trichlorotriazine [#15] / r2SCAN+rVV10 / formation energy from the elements: -0.05 eV per atom
MnRb2Br5 [#123] / r2SCAN+U+rVV10 / formation energy from the elements: -1.46 eV per atom
symclosene [#15] / HSE06+D3 / formation energy from the elements: -0.31 eV per atom
HgYF3 [#221] / DFT (PBE) / formation energy from the elements: -3.13 eV per atom